DFT results

Crystal & Space group & Case & Method & Remark & Result & experiment \\
\hline
Ni5AlAs & P4/mmm & - & PBEsol+DMFT & - & electronic heat capacity coefficient γ 3.206 mJ/(mol K²) & - \\
Ti$_{3}$C$_{2}$Ga MAX phase & - & - & PBEsol+DMFT & - & electronic heat capacity coefficient γ 4.860 mJ/(mol K²) & - \\
Na$_{2}$CdRh$_{2}$O$_{6}$ & C2/m, no. 12 & - & r2SCAN & - & energy above hull 71 meV/atom; cohesive energy 4.02 eV/atom; states at Fermi level 0.37 per eV per atom; unenhanced Sommerfeld coefficient 9.7 mJ/(mol K²); density 5.58 g/cm³ & - \\
CuAgGa$_{2}$Po$_{2}$Se$_{2}$ & C2, no. 5 & - & r2SCAN+rVV10 & - & energy above hull 78 meV/atom; cohesive energy 3.23 eV/atom; states at Fermi level 0.002 per eV per atom; unenhanced Sommerfeld coefficient 0.040 mJ/(mol K²); density 6.83 g/cm³; formation energy with spin-orbit coupling -0.228 eV/atom & - \\
TaNiTe2 & P3m1 & - & r2SCAN+rVV10 & - & energy above hull 51 meV/atom; cohesive energy 4.93 eV/atom; states at Fermi level 0.50 per eV per atom; unenhanced Sommerfeld coefficient 4.72 mJ/(mol K²); density 8.59 g/cm³; formation energy with spin-orbit coupling -0.357 eV/atom & - \\
CrTiMoO$_{6}$ & P4$_{2}$nm, no. 102 & - & r2SCAN+U & - & vibrational entropy (50 K) 5.4 J/(mol K); vibrational entropy (100 K) 26.1 J/(mol K); vibrational entropy (200 K) 85.5 J/(mol K); vibrational entropy (298 K) 144.0 J/(mol K); vibrational entropy (600 K) 275.4 J/(mol K); vibrational entropy (1000 K) 384.3 J/(mol K) & - \\
Sr$_{2}$Pd$_{2}$Ag & C2/c, no. 15 & - & r2SCAN & - & energy above hull 9 meV/atom; cohesive energy 3.47 eV/atom; states at Fermi level 0.29 per eV per atom; unenhanced Sommerfeld coefficient 3.40 mJ/(mol K²); density 6.75 g/cm³ & - \\
CaCu4Ga & Cmmm & - & r2SCAN & - & energy above hull 0.0 meV/atom; cohesive energy 3.63 eV/atom; states at Fermi level 0.41 per eV per atom; unenhanced Sommerfeld coefficient 5.76 mJ/(mol K²); density 6.60 g/cm³ & - \\
Fe$_{5}$Si$_{7}$ & I4mm, no. 107 & -3% equibiaxial strain in (001), other strain components zero & PBEsol+DMFT & - & electronic heat capacity coefficient γ 42.28 mJ/(mol K²) & - \\
PaU$_{3}$S$_{4}$ & R$\bar{3}$m, no. 166 & - & r2SCAN & - & energy above hull 0.0 meV/atom; cohesive energy 6.09 eV/atom; states at Fermi level 0.81 per eV per atom; unenhanced Sommerfeld coefficient 15.20 mJ/(mol K²); density 10.41 g/cm³; formation energy with spin-orbit coupling -1.760 eV/atom & - \\
ZrGeO4 & I41/a & - & r2SCAN & - & mean linear thermal expansion coefficient at 300 K 4.293 10⁻⁶/K; mean Grüneisen parameter at 300 K 1.029; heat capacity at constant pressure at 300 K 107.34 J/(mol K); entropy at 298.15 K 93.24 J/(mol K) & - \\
HfCrZn4 & F-43m & - & r2SCAN & - & energy above hull 70 meV/atom; cohesive energy 2.75 eV/atom; states at Fermi level 0.64 per eV per atom; unenhanced Sommerfeld coefficient 9.06 mJ/(mol K²); density 9.14 g/cm³; formation energy with spin-orbit coupling -0.131 eV/atom & - \\
Zn$_{2}$SnSiAs$_{4}$ & I$\bar{4}$2m, no. 121 & - & r2SCAN & - & isochoric heat capacity (50 K) 56.8 J/(mol K); isochoric heat capacity (100 K) 117.6 J/(mol K); isochoric heat capacity (200 K) 168.8 J/(mol K); isochoric heat capacity (298 K) 184.0 J/(mol K); isochoric heat capacity (600 K) 195.2 J/(mol K); isochoric heat capacity (1000 K) 198.4 J/(mol K) & - \\
NbOF$_{2}$ & P4/mmm, no. 123 & - & PBEsol+DMFT & - & electronic heat capacity coefficient γ 30.632 mJ/(mol K²) & - \\
La$_{2}$CuAg & Pmc2$_{1}$, no. 26 & - & r2SCAN & - & energy above hull 16 meV/atom; cohesive energy 3.86 eV/atom; states at Fermi level 0.54 per eV per atom; unenhanced Sommerfeld coefficient 5.08 mJ/(mol K²); density 6.97 g/cm³ & - \\
Ba$_{2}$Cu$_{3}$BiO$_{6}$ & P4/mmm, no. 123 & - & PBEsol+DMFT & doubtful: the run may have ended in a false, metastable or unconverged electronic or spin state & electronic heat capacity coefficient γ 38.24 mJ/(mol K²) & - \\
SrMnRhP2 & I-4m2 & - & PBEsol+DMFT & - & electronic heat capacity coefficient γ 7.290 mJ/(mol K²) & - \\
SrGa$_{2}$Si$_{2}$ & P$\bar{3}$m1, no. 164 & - & r2SCAN & - & energy above hull 114 meV/atom; cohesive energy 3.63 eV/atom; states at Fermi level 0.16 per eV per atom; unenhanced Sommerfeld coefficient 1.90 mJ/(mol K²); density 4.19 g/cm³ & - \\
MgCN$_{2}$ (magnesium carbodiimide) & C2/m, no. 12 & - & PBEsol & - & mean linear thermal expansion coefficient at 300 K 10.88 10⁻⁶/K; mean Grüneisen parameter at 300 K 1.234; heat capacity at constant pressure at 300 K 65.68 J/(mol K); entropy at 298.15 K 56.60 J/(mol K) & - \\
TiPd$_{3}$Au & P$\bar{1}$, no. 2 & - & r2SCAN & - & energy above hull 62 meV/atom; cohesive energy 4.56 eV/atom; states at Fermi level 0.44 per eV per atom; unenhanced Sommerfeld coefficient 5.15 mJ/(mol K²); density 12.16 g/cm³; formation energy with spin-orbit coupling -0.484 eV/atom & - \\
Ru$_{3}$Pt$_{2}$ & C2/m, no. 12 & - & r2SCAN & - & energy above hull 63 meV/atom; cohesive energy 6.02 eV/atom; states at Fermi level 1.07 per eV per atom; unenhanced Sommerfeld coefficient 12.60 mJ/(mol K²); density 16.24 g/cm³; formation energy with spin-orbit coupling 0.031 eV/atom & - \\
scheelite-type sodium metaperiodate (NaIO4) & - & - & r2SCAN & - & vibrational entropy (50 K) 14.4 J/(mol K); vibrational entropy (100 K) 46.2 J/(mol K); vibrational entropy (200 K) 102.6 J/(mol K); vibrational entropy (298 K) 145.2 J/(mol K); vibrational entropy (600 K) 235.2 J/(mol K); vibrational entropy (1000 K) 307.8 J/(mol K) & standard entropy = 163 J/(mol K) (298 K) \\
Y4GeSiS2 & I-4m2 & - & r2SCAN & - & energy above hull 10 meV/atom; cohesive energy 5.54 eV/atom; states at Fermi level 0.15 per eV per atom; unenhanced Sommerfeld coefficient 2.80 mJ/(mol K²); density 4.62 g/cm³ & - \\
Cu2STe & P-4m2 & - & PBEsol+DMFT & - & electronic heat capacity coefficient γ 5.052 mJ/(mol K²) & - \\